Calculated properties

[r2SCAN] monoclinic Ta2W3CrN6 (space group C2/m, #12): unit cell volume = 241.2 Å³, number of atoms in the cell = 24
[r2SCAN] dehydrated K-natrolite (K2Al2Si3O10): unit cell volume = 1996 Å³, number of formula units Z = 8
[PET-OMAD-S (machine-learned potential)] orthorhombic Ba2Pb (space group Pnma, #62): unit-cell volume = 514.6 Å³, number of formula units Z = 4, volume per atom = 42.89 Å³
[OFR2] tetragonal ZrTiCu4In2 (space group P4/mmm, #123): unit cell volume = 123.0 Å³, number of atoms in the cell = 8, volume per atom = 15.38 Å³
[HSE06] cubic antiperovskite Sr3GeO (space group Pm-3m): unit cell volume (Z = 1) = 128.5 Å³, volume per atom = 25.70 Å³
[LDA] cubic V6PtMg (space group Pm-3, #200): conventional cell volume (8 atoms) = 106.6 Å³
[vdW-DF3-opt2] cubic TiMo3 (space group Fm-3m, #225): cell volume V = 247.3 Å³, number of formula units Z = 4, volume per atom = 15.46 Å³
[r2SCAN+rVV10] rhombohedral LiSbTe2 (space group R-3m, #166): volume of the unit cell (hexagonal axes, 12 atoms) = 336.8 Å³
[optB86b-vdW] wurtzite MgTe: cell volume (4 atoms) = 135.7 Å³, volume per atom = 33.92 Å³
[r2SCAN] Ca2Pd3Ag (space group R-3m): conventional cell volume (hexagonal axes, Z = 3) = 349.9 Å³
[PET-OMat-S (machine-learned potential)] tetragonal FeNiZn4Cd2 (space group P4/mmm, #123): unit cell volume (8 atoms) = 121.4 Å³
[HSE06] Na2W2O7 (space group Cmc21): unit cell volume = 557.9 Å³, number of formula units Z = 4
[r2SCAN] Cu3TeS3Cl (space group R3m): conventional cell volume (hexagonal axes, Z = 3) = 482.2 Å³
[r2SCAN+rVV10] TlMoCl4 (space group C2/c): cell volume (24 atoms) = 591.1 Å³
[r2SCAN] tetragonal YRhC (space group P42/mmc, #131): cell volume V = 98.73 Å³, number of formula units Z = 2
[r2SCAN+rVV10] AcCu3 (space group Immm): unit cell volume (24 atoms) = 437.8 Å³